Compound & Space group & Case & Method & Remark & Result \\
\hline
Ti5Se4(100)/Cr3Si(100) stack & - & - & r2SCAN+rVV10 & - & separation work 2.00 J/m²; minimum distance across the interface d_min 2.34 Å; contact potential across the interface -0.74 eV \\
Mg3ZnSe4 & #215 & - & PET-OMat-S (machine-learned potential) & - & direction-averaged lattice contribution to the thermal conductivity at 300 K 12.71 W m-1 K-1; average κ_L at 300 K (isotopically pure) 13.47 W m-1 K-1 \\
Ti2Pd3Sb & #12 & - & DFT-r2SCAN & - & avg. Bader charge (Ti) 1.35 e; avg. Bader charge (Pd) -0.83 e; avg. Bader charge (Sb) -0.20 e \\
Na4TiO4 & #2 & p-type carriers & HSE06 with spin–orbit coupling & The holes are so heavy that they may hop rather than move in bands, which the calculation assumes & thermoelectric power at 900 K and a carrier density of 1e+18 cm⁻³ 917 μV/K; thermoelectric power at 900 K and a carrier density of 1e+19 cm⁻³ 719 μV/K; thermoelectric power at 900 K and a carrier density of 1e+20 cm⁻³ 521 μV/K; thermoelectric power at 900 K and a carrier density of 1e+21 cm⁻³ 323 μV/K \\
Ti5Al2C3(0001)/Ge3N4(10-10) stack & - & - & r2SCAN+rVV10 & this method failed a lab check: work of separation & separation work 3.98 J/m² \\
bixbyite In2O3 & - & Li_In defect, crystallographic site 24d, x/a = 0.28, y/b = 0, z/c = 0.25 & r2SCAN with HSE06 band edges & - & transition level (0/2-) above E_v 1.64 eV; transition level (0/2-) below E_c 0.96 eV \\
PuB2C & #166 & - & DFT-r2SCAN & - & 2p-projected electron count per C site in the occupied bands 3.1; mean energy of the filled carbon 2p states measured from the Fermi level -4.71 eV \\
TaCo2Au & P4/mmm & - & DFT-r2SCAN & The state that began with all its spins parallel has lost its moments, and lies 74 meV per spin above this order in r2SCAN, which is far less than parallel spins do in the model. So its spins don't follow the model, and none of these values can be relied on & Néel temperature T_N 431 K; mean-field critical temperature 633 K; Curie-Weiss temperature θ_CW -622 K; magnon band width 697 meV; speed of the fastest magnons 150 km/s \\
Y2PtSi3 & #191 & - & DFT-r2SCAN & - & electric field gradient V_zz at Si -1.41 ×10²¹ V/m² \\
Ta6MnIn & #200 & - & DFT-r2SCAN & - & shear modulus of elasticity 99.7 GPa; Young's modulus E 252 GPa; Poisson's coefficient ν 0.27; density 14.6 g/cm^3; B 179 GPa; A^U 0.28 \\
Er2HfS5 & Pnma & Al on Hf's site, in the growth that favours it most & r2SCAN with HSE06 band edges & further charges may be stable & formation energy at the VBM for charge state +1 0.23 eV; formation energy at the VBM for charge state -1 1.81 eV \\
tetragonal SrCrO3 & - & - & r2SCAN+U & - & density 5.60 g/cm^3 \\